DFT-r2SCAN predicts that Rh₅ZrSc₂Si₂ in P4/mbm has an energy above hull of 16 meV/atom, a cohesive energy of 6.08 eV/atom, a states at Fermi level of 0.33 per eV per atom, an unenhanced Sommerfeld coefficient of 7.8 mJ/(mol K²) and a density of 7.94 g/cm³. DFT-r2SCAN predicts that V2Ir9Cu in P4/mmm has an energy above hull of 46 meV/atom, a cohesive energy of 6.77 eV/atom, a states at Fermi level of 0.67 per eV per atom, an unenhanced Sommerfeld coefficient of 18.8 mJ/(mol K²), a density of 19.01 g/cm³ and a formation energy with spin-orbit coupling of -0.323 eV/atom. r2SCAN+rVV10 predicts that PdTa₂Se₂S₄ in C2/m has an energy above hull of 0.0 meV/atom, a cohesive energy of 5.24 eV/atom, a states at Fermi level of 0.15 per eV per atom, an unenhanced Sommerfeld coefficient of 3.24 mJ/(mol K²), a density of 6.83 g/cm³ and a formation energy with spin-orbit coupling of -0.921 eV/atom. DFT-r2SCAN predicts that RuZr₂ in I4/mmm has an energy above hull of 41 meV/atom, a cohesive energy of 6.33 eV/atom, a states at Fermi level of 0.91 per eV per atom, an unenhanced Sommerfeld coefficient of 6.42 mJ/(mol K²) and a density of 8.23 g/cm³.